* Na2LiRhO4 (P2/m): r2SCAN shifted to the HSE06 gap calculated E_onset − Eg 0.24 eV, direct absorption edge (α = 10 μm⁻¹) 2.52 eV, direct absorption coefficient at 589 nm 0.00 per μm, theoretical maximum power conversion efficiency of a 0.5 μm thick solar cell from direct absorption 13.9 %
* NiFe(PO4)2 (P21/m): r2SCAN+U shifted to the HSE06 gap calculated E_onset − Eg 0.04 eV, direct absorption edge (α = 10 μm⁻¹) 1.51 eV, direct absorption coefficient at 589 nm 26 per μm, theoretical maximum power conversion efficiency of a 0.5 μm thick solar cell from direct absorption 31.2 %
* Au2SnS3 (Cmc2_1): r2SCAN+rVV10 shifted to the HSE06 gap calculated E_onset − Eg 0.52 eV, direct absorption edge (α = 10 μm⁻¹) 3.14 eV, direct absorption coefficient at 589 nm 0.053 per μm, theoretical maximum power conversion efficiency of a 0.5 μm thick solar cell from direct absorption 10.4 %
* MnHfSe3 (Ama2): r2SCAN+rVV10 shifted to the HSE06 gap calculated E_onset − Eg 0.47 eV, direct absorption edge (α = 10 μm⁻¹) 2.41 eV, direct absorption coefficient at 589 nm 3.2 per μm, theoretical maximum power conversion efficiency of a 0.5 μm thick solar cell from direct absorption 19.4 %
* AgCrSe2 (P6_3/mmc): r2SCAN shifted to the HSE06 gap calculated E_onset − Eg 0.62 eV, direct absorption edge (α = 10 μm⁻¹) 2.08 eV, direct absorption coefficient at 589 nm 10 per μm, theoretical maximum power conversion efficiency of a 0.5 μm thick solar cell from direct absorption 15.4 %
* Cs2La2Te3S (P3m1): r2SCAN+rVV10 shifted to the HSE06 gap calculated E_onset − Eg 0.51 eV, direct absorption edge (α = 10 μm⁻¹) 2.90 eV, direct absorption coefficient at 589 nm 0.00 per μm, theoretical maximum power conversion efficiency of a 0.5 μm thick solar cell from direct absorption 7.5 %
* KNa2CoO4 (I-42m): r2SCAN+U shifted to the HSE06 gap calculated E_onset − Eg 0.03 eV, direct absorption edge (α = 10 μm⁻¹) 2.44 eV, direct absorption coefficient at 589 nm 0.00 per μm, theoretical maximum power conversion efficiency of a 0.5 μm thick solar cell from direct absorption 14.0 %
* YAu2O4 (C2/c): r2SCAN shifted to the HSE06 gap calculated E_onset − Eg 0.12 eV, direct absorption edge (α = 10 μm⁻¹) 2.03 eV, direct absorption coefficient at 589 nm 31 per μm, theoretical maximum power conversion efficiency of a 0.5 μm thick solar cell from direct absorption 20.0 %